formula  space group  functional  remark  result
intermetallic YCu$_{4}$In  F$\bar{4}$3m  r²SCAN  -  decomposition energy (negative if stable) -26 meV/atom; total DOS at the Fermi energy 0.04 per eV per atom
strontium gold phosphide Sr$_{2}$AuP  P2$_{1}$/m  r2SCAN+rVV10  with spin-orbit coupling  decomposition energy (negative if stable) 42 meV/atom
potassium tin selenide KSn$_{4}$Se$_{8}$  R$\bar{3}$m  r2SCAN+rVV10  with spin-orbit coupling  decomposition energy (negative if stable) 31 meV/atom
SrCoSb$_{2}$S$_{5}$  P2$_{1}$/c  r²SCAN  -  decomposition energy (negative if stable) 51 meV/atom
intermetallic Lu$_{3}$Au$_{3}$Bi$_{4}$  I$\bar{4}$3d  HSE06  with spin-orbit coupling  decomposition energy (negative if stable) 57 meV/atom